First-principles data

r²SCAN+U+rVV10 predicts that LiTlMnCl<sub>6</sub> in P312, no. 149 has a Mn-site V<sub>zz</sub> of -0.145 ×10²¹ V/m², an EFG asymmetry (Mn) of 0.00, an absolute value of eQV_zz/h at the manganese nucleus of 1.16 MHz, a highest Mn NQR frequency of 0.347 MHz, a Cl-site V<sub>zz</sub> of 15.5 ×10²¹ V/m² and an EFG asymmetry (Cl) of 0.51.

r²SCAN+rVV10 predicts that CuAu-I InAlAs<sub>2</sub> (calculated at 600 K) has a lattice heat conductivity of 10 W/m-K, a lattice thermal conductivity without isotope scattering of 10 W/m-K, a κ<sub>lat</sub> (grain size 100 nm) of 5.6 W/m-K, a thermal diffusivity of the lattice of 6.5 mm²/s, a heat capacity at constant volume (C<sub>v</sub>) of 1.61 MJ/(m³ K) and a heat-capacity-weighted anharmonic linewidth (% of frequency) of 1.2.

r²SCAN+rVV10 gives AgAuTe<sub>2</sub>Se<sub>2</sub> in P2/c, no. 13 a silver 4d density of states at the Fermi energy per eV per silver atom of 0.020, a gold 5d density of states at the Fermi energy per eV per gold atom of 0.024, a tellurium 5s density of states at the Fermi energy per eV per tellurium atom of 0.001, a tellurium 5p density of states at the Fermi energy per eV per tellurium atom of 0.062 and a selenium 4p density of states at the Fermi energy per eV per selenium atom of 0.052.

PBEsol+DMFT gives TiNi<sub>2</sub>Al<sub>5</sub> in P2/m, no. 10 a maximum dynamically screened moment of a d shell in the paramagnetic state of 0.165 Bohr magnetons, a largest instantaneous d-electron local moment of 1.632 Bohr magnetons and a quasiparticle mass enhancement of 1.207.

r2SCAN gives MgFe<sub>2</sub>RuC in P4/mmm, no. 123 a Bader volume averaged over Mg sites of 5.4 Å3, a Bader volume averaged over Fe sites of 13.5 Å3, a Bader volume averaged over Ru sites of 19.9 Å3 and a Bader volume averaged over C sites of 9.0 Å3.

r²SCAN+rVV10 with HSE06 band edges predicts that Ag vacancy in AgGaSiSe4 in I-4 has a (0/1-) CTL above the VBM of 0.14 eV and a (0/1-) CTL below the CBM of 2.50 eV.

HSE06 gives Hf-site In complexed with interstitial Li (In<sub>Hf</sub>–Li<sub>i</sub>) in monoclinic HfO<sub>2</sub> in P2<sub>1</sub>/c, no. 14 (remark: some electrons of In_Hf–Li_i(-2) may be the host's own; some electrons of Li_i(-1) may be the host's own) a binding energy E<sub>b</sub> ((In<sub>Hf</sub>-Li<sub>i</sub>)<sup>2-</sup> formed from In<sub>Hf</sub><sup>1-</sup> + Li<sub>i</sub><sup>1-</sup>, positive if bound) of 0.28 eV.

r2SCAN gives Sr2Mg2Al15 in R-3m a number of electrons outside the atoms per formula unit of 0.05.

r²SCAN+rVV10 predicts that LaI2Br in Cmcm has a La–Br nearest-neighbor distance of 2.96 Å and a La–I nearest-neighbor distance of 3.30 Å.

r²SCAN+D4 predicts that Ba<sub>3</sub>In<sub>2</sub>As<sub>4</sub> in C2/c, no. 15 has a V/N of 32.3 Å3/atom.

r²SCAN+U predicts that CaMo2O4 in Pmmn (at 600 K) has a cutoff frequency for 50% of the phonon heat transport in 100 nm grains of 83 cm-1 and a cutoff frequency for 90% of the phonon heat transport in 100 nm grains of 193 cm-1.

HSE06 gives Zr-site La complexed with Zr-site Ta (La<sub>Zr</sub>–Ta<sub>Zr</sub>) in monoclinic ZrO<sub>2</sub> a total magnetisation (charge state +1) of 1 Bohr magnetons, a total magnetisation (charge state 0) of 0 Bohr magnetons and a total magnetisation (charge state -1) of 1 Bohr magnetons.

r2SCAN predicts that SrCF in C2/m, no. 12 has a V/N of 17.7 Å3/atom.

PET-OMAD-S+D3(BJ) (machine-learned potential) predicts that Cd<sub>2</sub>HgZn<sub>2</sub>Se<sub>5</sub> in R3m, no. 160 has a lowest zone-center optical phonon frequency (negative if imaginary) of 20.18 cm-1.

SevenNet-l3i5+D3(BJ) (machine-learned potential) predicts that MgCdBe2Se4 in P3m1 has a V/N of 21.7 Å3/atom.

r2SCAN predicts that BaHg2(AsO4)2 in R-3 has a calculated E<sub>g</sub> of 1.56 eV.